- tetragonal La4Sn3Y (I4/mcm, No. 140): r²SCAN Curie temp. 130 K, mean-field critical temperature 506 K, asymptotic Curie temperature 506 K, bandwidth of the spin-wave dispersion 315 meV
- antiferroelectric lead zirconate, oxygen vacancy (V_O), site multiplicity 4, Wyckoff letter e, coordinates 0 0 0.3: r2SCAN with HSE06 band edges (remark: further charges may be stable) zero-phonon transition energy for hole capture by the q = 0 defect 2.65 eV, Franck–Condon relaxation energy on hole trapping by the 0 charge state 0.80 eV, average phonon energy for hole capture in charge state 0 41 meV, classical barrier for nonradiative hole capture in charge state 0 1.06 eV, Eem (radiative h⁺ capture, initial charge 0) 1.85 eV, emission bandwidth at room temperature for hole capture by a center of charge 0 0.52 eV
- orthorhombic As3Si3Tl (Pbam, No. 55): r2SCAN+rVV10 hull distance 0.0 meV per atom, atomization energy per atom 3.81 eV per atom, ρ 4.97 g/cc, E_form (SOC) -0.082 eV per atom
- monoclinic Mn4PdS8 (C2/m, No. 12): HSE calculated E_gap 0.00 eV
- AgIn4SbSe8 (R3m): r2SCAN+rVV10 C11 85.9 GPa, C12 49.6 GPa, C13 45.6 GPa, C33 82.1 GPa, C44 11.7 GPa, C14 8.5 GPa
- orthorhombic Cr2Ta3W3 (Immm, No. 71): MACE-MPA-0 (machine-learned potential) (remark: without LO-TO splitting) highest Γ-point phonon frequency 279 cm^-1
- tetragonal AgBiCr2O8 (I-4, No. 82), bismuth antisite on the silver site (Bi_Ag), at the chemical potentials of the host's decomposition phases: r2SCAN with HSE06 band edges (remark: further charges may be stable; By its imaginary polar vibration the perfect crystal would distort at 0 K, and these numbers are for the undistorted form) defect formation energy with EF halfway between the VBM and CBM -1.15 eV
- orthorhombic calcium sulfite (CaSO3) (Ama2, No. 40): r2SCAN shifted to the HSE06 gap refractive index in the long-wavelength limit 1.71, ε∞ 2.93, n(589 nm) 1.73, birefringence in the long-wavelength limit 0.128, birefringence at 589 nm 0.136, reciprocal dispersive power 51